First-principles data

compound; space group; theory; ratio of bulk to shear moduli (K/G); v_l [km s⁻¹]; sound velocity v_T (shear mode) [km s⁻¹]; v_m [km s⁻¹]; Debye temp. [K]; minimum phonon thermal conductivity [W/(m·K)]
V₄Si₄O₁₃; #2; r2SCAN+U; 2.30; 7.34; 3.85; 4.31; 572; 1.7